Simulation summary

MgMn<sub>6</sub>Sn<sub>6</sub>(10-11) slab (P6/mmm, #191) / r2SCAN meta-GGA / surface energy 0.8 J/m2
Mg<sub>5</sub>O<sub>4</sub>Te(170) slab (Cmcm, #63) / r2SCAN meta-GGA (remark: perhaps lowered by a distortion) / surface energy 0.6 J/m2
Er<sub>2</sub>SeS<sub>2</sub>(011) slab (Immm, #71) / r²SCAN+rVV10 / surface energy 0.6 J/m2
Cu<sub>2</sub>ZrSn(111) slab (Fm-3m, #225) / r2SCAN meta-GGA / surface energy 0.9 J/m2